{"compound": "La2Pd5Ag", "space_group": "I4/mmm, #139", "method": "r²SCAN", "unscreened free-electron (Drude) plasma energy [eV]": 4.21, "lowest of the three principal unscreened plasma energies [eV]": 4.04, "lowest plasmon energy [eV]": 0.85, "transparency bandwidth above the plasmon resonance [eV]": 0.14, "solar absorptivity of the opaque material [%]": 50, "visible light transmittance of a 10 nm film [%]": 19}